{"compound": "cubic Tl4SrMn3F12", "space_group": "Im-3m, cubic", "method": "r²SCAN+U", "net moment [μB per atom]": 0.0}
{"compound": "Nb3V2Te4", "space_group": "Cm", "method": "r2SCAN", "net moment [μB per atom]": 0.0}
{"compound": "hexagonal Zr6FeGa2", "space_group": "P-62m, hexagonal", "method": "r2SCAN", "net moment [μB per atom]": 0.0}
{"compound": "tetragonal Fe3Ni2", "space_group": "P4/mmm, tetragonal", "system": "+1.6% [100] uniaxial strain, lateral dimensions fixed", "method": "r2SCAN", "net moment [μB per atom]": 2.0, "experiment": "unstrained Fe0.6Ni0.4 (alloy, Fm-3m): saturation moment per atom = 1.82 μB"}
{"compound": "orthorhombic In3AsP2", "space_group": "Imm2, orthorhombic", "method": "r2SCAN", "net moment [μB per atom]": 0.0}
{"compound": "Ho2CrO2S4", "space_group": "Immm", "method": "r²SCAN+rVV10", "remark": "4f moments left out", "net moment [μB per atom]": 0.0}
{"compound": "tetragonal AgFeI4", "space_group": "I-4, tetragonal", "method": "B1WC", "remark": "not the ground state", "net moment [μB per atom]": 0.8}
{"compound": "orthorhombic Ca2Ir2Ge", "space_group": "Immm, orthorhombic", "method": "r2SCAN", "net moment [μB per atom]": 0.0}